DFT results

At the rev-vdW-DF2 level, MoReSe4 in P-6m2 shows a unit cell volume of 121.6 Å³ and a number of formula units Z of 1.

According to r²SCAN, intermetallic La4IrAl in F-43m has a unit cell volume of 2836 Å³ and a number of formula units Z of 16.

According to PBEsol, MgHg3Te4 (magnesium mercury telluride) in Amm2 has a unit cell volume of 547.6 Å³ and a number of formula units Z of 2.

At the r²SCAN level, YAuGe in P-6m2 shows a cell volume (6 atoms) of 125.2 Å³.

According to r2SCAN+U, KCrF6 in R-3 has a unit cell volume (hexagonal axes, 24 atoms) of 330.2 Å³.

At the PBEsol level, intermetallic Pd2AuAg2In2 in C2/m shows a cell volume of 241.6 Å³ and a number of formula units Z of 2.

According to r²SCAN, intermetallic Ti2NbMn3 in P4/mmm has a unit cell volume (6 atoms) of 80.57 Å³ and a volume per atom of 13.43 Å³.

At the LDA level, Al1 In1 O6 Sn1 Sr1 in R3 shows a unit-cell volume (hexagonal axes, 30 atoms) of 417.7 Å³.

At the TM level, TlCdInI2Br4 in C2 shows a cell volume (Z = 2) of 646.7 Å³ and a volume per atom of 35.93 Å³.

According to LAK, half-Heusler LiZnAs in F-43m has a unit cell volume (12 atoms) of 214.4 Å³ and a volume per atom of 17.87 Å³.

At the PET-OMat-S (machine-learned potential) level, intermetallic MgYCo4 in F-43m shows a cell volume V (Z = 4) of 345.3 Å³.

At the r²SCAN level, TiAlSi2C3N in P3m1 shows a unit cell volume of 83.68 Å³ and a number of formula units Z of 1.

According to PBE, In2GaAlN4 (indium gallium aluminum nitride) in I-42m has a unit-cell volume of 215.3 Å³, a number of atoms in the cell of 16 and a volume per atom of 13.46 Å³.

At the LDA level, Cu3Sb (copper antimonide) in Fm-3m shows a volume of the unit cell of 223.1 Å³ and a number of atoms in the cell of 16.

According to PBE+U, marcasite-type FeSe2 in Pnnm has a unit-cell volume of 129.3 Å³, a number of atoms in the cell of 6 and a volume per atom of 21.55 Å³.

According to r²SCAN, Cu1 O8 P2 Sr2 in C2/m has a cell volume of 369.5 Å³, a number of formula units Z of 2 and a volume per atom of 14.21 Å³.

According to r²SCAN, intermetallic CoIr3 in Pm-3m has a unit cell volume of 53.47 Å³ and a number of formula units Z of 1.

According to r2SCAN+D3(BJ), C3BrN in P21/m has a unit cell volume (10 atoms) of 186.2 Å³.

At the r2SCAN+rVV10 level, RbGdS2 (rubidium gadolinium sulfide) in R-3m shows a unit-cell volume (hexagonal axes, 12 atoms) of 331.0 Å³ and a volume per atom of 27.58 Å³.

At the r²SCAN level, intermetallic Ca2Ag9In in R-3m shows a unit cell volume (hexagonal axes, Z = 3) of 751.0 Å³ and a volume per atom of 20.86 Å³.

According to r2SCAN+rVV10, Ca3Pb2Bi2O12 (calcium lead bismuth oxide) in R-3 has a cell volume (hexagonal axes) of 807.1 Å³ and a number of formula units Z of 3.

At the r2SCAN+rVV10 level, EuNi2P4 in Fddd shows a unit cell volume of 905.5 Å³, a number of atoms in the cell of 56 and a volume per atom of 16.17 Å³.

At the PBEsol level, FrCdICl2 in P4/mmm shows a unit cell volume of 164.2 Å³ and a number of formula units Z of 1.

At the r²SCAN level, Ba2In7Ge (barium indium germanide) in P-4m2 shows a conventional cell volume of 296.8 Å³ and a number of formula units Z of 1.